| formula | space group | theory | result |
|---|---|---|---|
| orthorhombic Ag2GaSbSe4 | Ama2, orthorhombic | MACE-MPA-0 (machine-learned potential) | cell volume V 921.2 Å³; number of formula units Z 4 |
| Na12LiIn6 | R-3 | r2SCAN+rVV10 | cell volume V (hexagonal axes) 1585 Å³; number of atoms in the cell 57; volume per atom 27.81 Å³ |
| K2MgZnF6 | P4/mmm | r2SCAN+rVV10 | cell volume V 127.4 Å³; number of atoms in the cell 10; volume per atom 12.74 Å³ |
| orthorhombic B2GaNi5 | Immm, orthorhombic | r2SCAN | cell volume V 159.8 Å³; number of formula units Z 2 |